Simulation summary

Formula & Space group & Case & Method & Result \\
\hline
ZnP2N4 & R-3 & - & r2SCAN & electron eff. mass (ab plane) 1.5 m_e; c-axis electron effective mass 2.5 m_e \\
ordered Rb₃AuBr₀.₅Cl₁.₅ & #12 & - & r²SCAN+rVV10 shifted to the HSE06 gap & static index of refraction (electronic only) 1.77; high-frequency relative permittivity 3.14; optical constant n at 589 nm 1.84; long-wavelength birefringence 0.021; birefringence value (Δn) at λ = 589 nm 0.040; V-number 14 \\
Pt₂RhSi & #12 & - & r2SCAN & avg. Bader vol. (Pt) 17.2 Å3; avg. Bader vol. (Rh) 14.7 Å3; avg. Bader vol. (Si) 8.2 Å3 \\
Mg0.114Zn0.886Te & P63mc & random alloy & HSE06 & calculated SOC-corrected band gap 2.13 eV; calculated E_g bowing factor 0.62 eV \\
In₂AlN₃ & #36 & N_In defect, Δμ from equilibrium with the host's decomposition products & r²SCAN with HSE06 band edges & energy of formation for net charge +2 with the electron chemical potential at the VBM 4.68 eV; energy of formation for net charge +1 with the electron chemical potential at the VBM 5.81 eV; energy of formation for net charge 0 with the electron chemical potential at the VBM 6.77 eV; energy of formation for net charge -1 with the electron chemical potential at the VBM 9.07 eV \\
Mo2Rh5Pt & Amm2 & - & r2SCAN & lightness in the CIE L*a*b* color space 86; colour parameter a* 0.00; b* value -4; chroma in the CIE L*a*b* colour space 4 \\
NaAgTlGaPo₄ & #82 & - & HSE06+D3 & calculated energy band gap 0.09 eV \\
Sr₂Ga₂Ge₃ & #63 & - & r2SCAN & plasma energy ħω_p 3.72 eV; rms Fermi velocity ⟨v_F²⟩^(1/2) 6.08 ×10⁵ m/s; bulk resistivity × electron mean free path 23.5 ×10⁻¹⁶ Ω m²; minimum plasma frequency 2.93 eV; maximum plasma energy ħω_p 4.18 eV; ρλ along the most favorable axis 18.8 ×10⁻¹⁶ Ω m² \\
SrGe₂B₂O₈ & #62 & - & HSE06 & calculated energy band gap 5.94 eV \\
Zn₃BeS₄ & #121 & - & HSE06 & calculated direct gap E_g^dir 4.00 eV; calculated SOC-corrected band gap 3.98 eV \\
MoPt₂Si₃ & #26 & Moᵢ (q = 0) defect, pure-element reservoirs, 24-atom supercell & SevenNet-0 (machine-learned potential) & energy of formation 1.81 eV \\
La2MnGa6 & Fm-3m & - & r2SCAN & total magnetic moment per atom 0.31 μB/atom \\